{"formula": "Nb₂ZnC", "sg": "P6₃/mmc, No. 194", "case": "ε_biax = -1% in the (101̄0) plane", "xc": "DFT-HSE06", "lowest zone-center optical phonon frequency (negative if imaginary) [1/cm]": 71.40}
{"formula": "In₄AlAs₃Sb₂", "sg": "R3m, No. 160", "case": "ε_biax = -1.5% in the (0001) plane", "xc": "MACE-MPA-0 (machine-learned potential)", "lowest zone-center optical phonon frequency (negative if imaginary) [1/cm]": 26.36}
{"formula": "MgSc₂Zr", "sg": "P4/mmm, No. 123", "xc": "MACE-MPA-0 (machine-learned potential)", "lowest zone-center optical phonon frequency (negative if imaginary) [1/cm]": 132.3}
{"formula": "Zn₂LaSi₂", "sg": "P4/mmm, No. 123", "xc": "PET-OMAD-S (machine-learned potential)", "lowest zone-center optical phonon frequency (negative if imaginary) [1/cm]": 53.09}
{"formula": "MgCdPbZnSe₄", "sg": "I4̄, No. 82", "case": "+2% [110] uniaxial strain", "xc": "DFT-PBEsol", "lowest zone-center optical phonon frequency (negative if imaginary) [1/cm]": 37.65, "mean electronic dielectric constant ε_∞": 7.223, "n_avg (long-wavelength limit, mean over directions)": 2.688}
{"formula": "Mg2Sc2Si2O", "sg": "I4/mmm", "xc": "DFT-PBEsol", "lowest zone-center optical phonon frequency (negative if imaginary) [1/cm]": 108.5}
{"formula": "Ni5Cu2Al7", "sg": "Cmmm", "xc": "PET-OMat-S (machine-learned potential)", "lowest zone-center optical phonon frequency (negative if imaginary) [1/cm]": 46.60}
{"formula": "hafnium oxide", "sg": "Pca2₁, No. 29", "lab value": "HfO2 (phase not stated): thermal conductivity 1.67 W/(m K) (311 K)", "xc": "DFT-r2SCAN", "lowest zone-center optical phonon frequency (negative if imaginary) [1/cm]": 122.0, "average lattice thermal conductivity at 300 K [W/(m·K)]": 11.41, "isotropic average of the lattice thermal conductivity tensor at 300 K in the absence of isotopic disorder [W/(m·K)]": 11.45}
{"formula": "RhNi₂Al₃", "sg": "P3̄m1, No. 164", "xc": "SevenNet-l3i5 (machine-learned potential)", "lowest zone-center optical phonon frequency (negative if imaginary) [1/cm]": 106.2}
{"formula": "SnGeS₄", "sg": "I4̄, No. 82", "xc": "DFT-PBEsol", "lowest zone-center optical phonon frequency (negative if imaginary) [1/cm]": 76.00, "mean electronic dielectric constant ε_∞": 6.053, "n_avg (long-wavelength limit, mean over directions)": 2.460}
{"formula": "MgZr2Al", "sg": "I4/mmm", "xc": "PET-MAD-S 1.6 (machine-learned potential)", "lowest zone-center optical phonon frequency (negative if imaginary) [1/cm]": 120.8}
{"formula": "Ca3CuAl3Si2", "sg": "P-62m", "xc": "DFT-PBEsol", "lowest zone-center optical phonon frequency (negative if imaginary) [1/cm]": 128.8, "phonon resistivity ρ_ph perpendicular to c at T = 300 K [uOhm cm]": 43.62, "phonon-limited electrical resistivity ρ_c at 300 K [uOhm cm]": 46.87, "λ": 0.292, "electron mean free path (EMFP) at 300 K [nm]": 9.697}
{"formula": "TiNiGe", "sg": "Pnma, No. 62", "xc": "DFT-r2SCAN", "lowest zone-center optical phonon frequency (negative if imaginary) [1/cm]": 112.3}
{"formula": "Ta₂AlC", "sg": "R3m, No. 160", "case": "at the lattice parameters of Ta₂InC", "xc": "DFT-r2SCAN", "lowest zone-center optical phonon frequency (negative if imaginary) [1/cm]": 118.4}
{"formula": "Rb₂HfFBr₅", "sg": "I4mm, No. 107", "xc": "DFT-r2SCAN", "lowest zone-center optical phonon frequency (negative if imaginary) [1/cm]": -27.25, "mean electronic dielectric constant ε_∞": 2.877, "n_avg (long-wavelength limit, mean over directions)": 1.696, "Δn (n_e − n_o)": -0.075}
{"formula": "Cu₃O", "sg": "P3̄1m, No. 162", "case": "P = 6 GPa", "xc": "SevenNet-l3i5 (machine-learned potential)", "remark": "doubtful: it relaxed to a cell whose proportions differ from the given one's by over 8%", "lowest zone-center optical phonon frequency (negative if imaginary) [1/cm]": 107.4}
{"formula": "HgCd₂Zn₃Te₆", "sg": "P3m1, No. 156", "xc": "PET-OMat-S (machine-learned potential)", "lowest zone-center optical phonon frequency (negative if imaginary) [1/cm]": 18.09}
{"formula": "ZrTaSi", "sg": "Fmmm, No. 69", "xc": "PET-OMAD-S (machine-learned potential)", "lowest zone-center optical phonon frequency (negative if imaginary) [1/cm]": 105.0}
{"formula": "tetragonal rutile tin dioxide", "case": "ε_biax = -2.4% in the (100) plane", "xc": "DFT-HSE06", "lowest zone-center optical phonon frequency (negative if imaginary) [1/cm]": 127.1}
{"formula": "ZnInGaS₄", "sg": "I4̄, No. 82", "case": "at the lattice parameters of ZnInGaSe₄", "xc": "BEEF-vdW", "lowest zone-center optical phonon frequency (negative if imaginary) [1/cm]": 80.57}
{"formula": "Y₂TeH₄", "sg": "R3̄m, No. 166", "case": "at the lattice parameters of La₂TeH₄", "xc": "DFT-r2SCAN", "lowest zone-center optical phonon frequency (negative if imaginary) [1/cm]": 55.57}
{"formula": "zinc tantalate", "sg": "Imm2, No. 44", "xc": "DFT-PBEsol", "lowest zone-center optical phonon frequency (negative if imaginary) [1/cm]": 88.36, "mean electronic dielectric constant ε_∞": 5.665, "n_avg (long-wavelength limit, mean over directions)": 2.380}
{"formula": "CdSnS₂", "sg": "R3̄m, No. 166", "case": "at the lattice parameters of PbSnS₂", "xc": "PET-OMat-S (machine-learned potential)", "lowest zone-center optical phonon frequency (negative if imaginary) [1/cm]": -104.1}
{"formula": "VS", "sg": "Pnma", "case": "+1% biaxial strain in the (001) plane", "xc": "CHGNet 0.3.0 (machine-learned potential)", "lowest zone-center optical phonon frequency (negative if imaginary) [1/cm]": 101.4}
{"formula": "BaAlSiN3", "sg": "P21", "xc": "PET-MAD-S 1.6 (machine-learned potential)", "lowest zone-center optical phonon frequency (negative if imaginary) [1/cm]": 110.7}
{"formula": "CrVTiN₃", "sg": "P3m1, No. 156", "xc": "SevenNet-0 (machine-learned potential)", "remark": "not the ground state", "lowest zone-center optical phonon frequency (negative if imaginary) [1/cm]": -32.12}
{"formula": "RuAl2", "sg": "Fddd", "case": "-1% biaxial strain in the (001) plane", "xc": "DFT-PBEsol", "lowest zone-center optical phonon frequency (negative if imaginary) [1/cm]": 135.6}
{"formula": "Cd₅SSe₃Te", "sg": "R3m, No. 160", "xc": "DFT-r2SCAN", "lowest zone-center optical phonon frequency (negative if imaginary) [1/cm]": 22.01}
{"formula": "Li₄AgCl₅", "sg": "R3̄m, No. 166", "xc": "DFT-PBEsol", "lowest zone-center optical phonon frequency (negative if imaginary) [1/cm]": 46.98, "mean electronic dielectric constant ε_∞": 3.428, "n_avg (long-wavelength limit, mean over directions)": 1.851, "Δn (n_e − n_o)": -0.006}
{"formula": "AgMg₂AlSe₄", "sg": "I4̄2m, No. 121", "xc": "PET-OMAD-S (machine-learned potential)", "lowest zone-center optical phonon frequency (negative if imaginary) [1/cm]": 45.56, "average lattice thermal conductivity at 300 K [W/(m·K)]": 2.518, "κ_L perpendicular to c at 300 K [W/(m·K)]": 2.542, "lattice thermal conductivity κ_L along c at 300 K [W/(m·K)]": 2.470, "isotropic average of the lattice thermal conductivity tensor at 300 K in the absence of isotopic disorder [W/(m·K)]": 2.547}
{"formula": "ZnAlAsSe", "sg": "R3m", "xc": "PET-OMAD-S (machine-learned potential)", "lowest zone-center optical phonon frequency (negative if imaginary) [1/cm]": 60.02}
{"formula": "SrSnS3", "sg": "C2/m", "xc": "HSEsol", "lowest zone-center optical phonon frequency (negative if imaginary) [1/cm]": -49.73}